Simulation summary

Task: estimate the r2SCAN, without spin-orbit coupling, over all directions result for InS (indium sulfide) [Pnnm, #58].
Answer: electron effective mass 0.39 m_e
Experimentally, it has an electron mass of 0.4 m_e (orthorhombic).

Q: What does DFT-r2SCAN give for Lu3O4Br [Cmcm, #63]?
A: The electron effective mass is 0.38 m_e.

Q: What does DFT-PBEsol give for Cs2PoI6 [I4/m, #87]?
A: The electron effective mass is 0.27 m_e.

Q: What does SG4 give for Tl3CO3F [P63/m, #176]?
A: The electron effective mass is 0.90 m_e.

Task: estimate the DFT (LDA) result for SnGeBi2Te5 [R3m] (remark: doubtful: the gap is so narrow that the bands may be inverted).
Answer: electron effective mass 0.19 m_e

Task: estimate the DFT (LDA) result for BeNa2GeO4 [I-4, #82].
Answer: electron effective mass 0.42 m_e

Task: estimate the DFT-r2SCAN result for ZnBeSe2 (zinc beryllium selenide) [P3m1, #156].
Answer: electron effective mass 0.20 m_e

Q: What does mTASK give for Sn2HfSiO8 [C2/m]?
A: The electron effective mass is 0.34 m_e.

Task: estimate the r2SCAN+rVV10 result for Cs4K2BiAs [P-6m2].
Answer: electron effective mass 0.19 m_e

Q: What does r2SCAN+D3(BJ) give for CH3N3O2Se [P-1, #2] (+1.6% biaxial (010) strain at constant perpendicular cell length) (remark: doubtful)?
A: The electron effective mass is 3.35 m_e.

Task: estimate the r2SCAN+rVV10 result for LaNpO2I2 [P4mm, #99].
Answer: electron effective mass 5.60 m_e

Task: estimate the DFT-r2SCAN result for Tl4SrU3O12 (thallium strontium uranium oxide) [Im-3m, #229].
Answer: electron effective mass 7.30 m_e

Task: estimate the r2SCAN+rVV10 result for C20H16N4O16Pr2 [P-1, #2].
Answer: electron effective mass 7.20 m_e

Q: What does SCAN+rVV10 give for AgAlSnSe4 [I-4]?
A: The electron effective mass is 0.19 m_e.

Task: estimate the DFT-r2SCAN result for Na3BP2O8 [C2/c, #15].
Answer: electron effective mass 0.56 m_e

Q: What does DFT-r2SCAN give for CuMnGaS3 (copper manganese gallium sulfide) [Cm, #8]?
A: The electron effective mass is 0.37 m_e.

Q: What does r2SCAN+rVV10 give for CmTeCl [P4/nmm, #129]?
A: The electron effective mass is 0.34 m_e.

Task: estimate the r2SCAN+U result for FrGdMo2O8 (francium gadolinium molybdenum oxide) [P2/c, #13].
Answer: electron effective mass 3.30 m_e

Q: What does r2SCAN+D3(BJ)-ATM+SOC give for ZnCdHgS3 [Cc]?
A: The electron effective mass is 0.14 m_e.

Task: estimate the DFT-r2SCAN result for La5B4N9 [Pbcm, #57].
Answer: electron effective mass 1.40 m_e

Task: estimate the SCAN+rVV10 result for AlGaSe5 (aluminum gallium selenide) [I-4, #82] (remark: doubtful).
Answer: electron effective mass 0.67 m_e

Task: estimate the DFT-r2SCAN result for NaCuCdS2 (sodium copper cadmium sulfide) [P3m1, #156].
Answer: electron effective mass 0.17 m_e

Q: What does r2SCAN+U give for Ca2CrNb2O8 [P-1]?
A: The electron effective mass is 7.00 m_e.

Task: estimate the r2SCAN+U result for NiSe3O9 [Cc, #9].
Answer: electron effective mass 4.60 m_e